{"formula": "triclinic C₁₁H₉N₅OS", "sg": "P1̄", "xc": "r2SCAN+rVV10", "nearest neighbours (H–N) [Å]": 1.05, "nearest neighbours (C–H) [Å]": 1.08, "nearest neighbours (C–N) [Å]": 1.29, "nearest neighbours (N–N) [Å]": 1.31, "nearest neighbours (C–O) [Å]": 1.36, "nearest neighbours (C–C) [Å]": 1.38}
{"formula": "Cu7Tl", "sg": "Fm-3m", "xc": "PBEsol", "density of states within about 0.2 eV of the Fermi level [states/eV per atom]": 0.246}
{"formula": "C14H14CdN2O5", "sg": "P-1", "xc": "r2SCAN+rVV10", "electrons per atom (filled shells, C 2p)": 2.7, "band centre from the valence band top (filled shells, C 2p) [eV]": -4.51, "electrons per atom (filled shells, O 2p)": 4.8, "band centre from the valence band top (filled shells, O 2p) [eV]": -2.78}
{"formula": "α-quartz SiO₂", "sg": "P3₂21", "case": "Al atom occupying a Si lattice site adjacent to a B atom occupying a Si lattice site", "xc": "HSE06", "remark": "the host may rearrange around Al_Si–B_Si(+1)", "binding energy (positive if they attract) (Fermi level at the valence band's top) [eV]": 1.05}
{"formula": "tetragonal VRhPt₂", "sg": "P4/mmm", "xc": "r2SCAN with spin–orbit coupling", "orbital moments (spins along c, V) [μB]": -0.029}
{"formula": "triclinic AgTiVO₅", "sg": "P1̄", "xc": "r2SCAN", "volume [Å³/atom]": 14}
{"formula": "orthorhombic Y₃GaSe₂", "sg": "Immm", "case": "-1% biaxial strain in the (001) plane", "xc": "r2SCAN", "remark": "without LO-TO splitting", "highest zone-center phonon frequency [cm-1]": 208}
{"formula": "nitratine (NaNO₃)", "sg": "R3̄c", "xc": "r2SCAN's bands fitted to HSE06's (with spin-orbit coupling)", "band gap of the bands used, in HSE06 with spin-orbit coupling [eV]": 5.17}
{"formula": "cubic Cs₂LiEuI₆", "sg": "Fm3̄m", "xc": "r2SCAN+rVV10", "field gradient's asymmetry (I)": 0.17, "quadrupole coupling size (I) [MHz]": 199, "highest NQR line (I) [MHz]": 59.4}
{"formula": "hexagonal YTa₂B₆", "sg": "P6/mmm", "xc": "r2SCAN", "shear modulus [GPa]": 211, "Young's modulus [GPa]": 499, "Poisson ratio": 0.18, "density [g/cm³]": 9.63, "hydrostatic bulk modulus [GPa]": 259, "universal anisotropy index": 0.27}
{"formula": "YIn2", "sg": "I41/amd", "xc": "r2SCAN", "plasma frequency [eV]": 3.27, "rms Fermi velocity [×10⁵ m/s]": 4.24, "resistivity times mean free path [×10⁻¹⁶ Ω m²]": 22.1, "lowest plasma frequency [eV]": 2.30, "highest plasma frequency [eV]": 3.66, "resistivity times mean free path along best axis [×10⁻¹⁶ Ω m²]": 17.9}
{"formula": "monoclinic Ag₂In₂Se₃S", "sg": "Pm", "case": "+2% uniaxial strain along [010]", "xc": "r2SCAN", "volume [Å³/atom]": 28}